Computed values

trigonal Br6 Mo1 (space group P-31m)
functional: rVV10
frequency of the lowest Γ-point optical mode (negative values denote imaginary frequencies): 46.28 1/cm

monoclinic Bi2 S2 Te1 (space group C2/m)
functional: HSE06+D3
calculated VBM–CBM gap: 1.9 eV

tetragonal Ge3 La1 Mn1 (space group I4mm)
functional: DFT (r2SCAN)
average spin moment m_s per Mn site including the moments it induces: 2.44 μ_B

orthorhombic As4 Ba2 Pd5 (space group Fmmm)
functional: DFT (r2SCAN)
plasma frequency: 3.19 eV
Fermi velocity v_F (rms): 4.76 ×10⁵ m/s
ρλ: 24.1 ×10⁻¹⁶ Ω m²
min. plasma freq.: 3.05 eV
maximum Drude plasma frequency: 3.40 eV
resistivity scaling figure of merit ρλ for the best axis: 21.0 ×10⁻¹⁶ Ω m²

tetragonal ordered In0.5Ga0.5Sb (space group P-4m2)
functional: DFT-PBEsol
remark: without LO-TO splitting
highest optical phonon frequency at Γ: 209 1/cm

MgZn3Se4 (space group Pmm2)
functional: DFT-PBEsol
calculated lowest direct band-gap energy E_dir: 1.487 eV

trigonal La14 O45 Ti12 (space group P-3), (10-11) surface plane
functional: DFT (r2SCAN)
E_surf: 1.2 J/m²

BeCu2GeS4 (space group I-4)
functional: DFT (r2SCAN)
median ħω of optical transitions: 5.455 eV

KLuMnS3 (space group Cmcm)
functional: DFT (r2SCAN)
electron m* (∥ c): 2.1 m_e
effective mass of electrons along the crystallographic a axis: 2.5 m_e
conduction-band effective mass along b: 20 m_e

monoclinic Fe1 Ni6 V2 (space group C2/m)
functional: DFT (r2SCAN)
net spin moment: 0.2 μB/atom

amorphous W75Hf11Ni8Si6
functional: DFT (r2SCAN)
remark: a learned potential made the glass; some cells are partly ordered
constant-volume specific heat (harmonic approximation, 100 K): 0.105 kJ/(kg K)
constant-volume specific heat (harmonic approximation, 150 K): 0.127 kJ/(kg K)
constant-volume specific heat (harmonic approximation, 200 K): 0.136 kJ/(kg K)
constant-volume specific heat (harmonic approximation, 250 K): 0.142 kJ/(kg K)
constant-volume specific heat (harmonic approximation, 300 K): 0.145 kJ/(kg K)
constant-volume specific heat (harmonic approximation, 400 K): 0.148 kJ/(kg K)

alpha-Al2O3 (space group R-3c), C on Al's site next to Ti on Al's site
functional: PBE0
remark: C_Al–Ti_Al(-1) has rearranged away from the named sites; C_Al–Ti_Al(-3) has rearranged away from the named sites
(-3/-1) defect level above the top of the valence band: 6.37 eV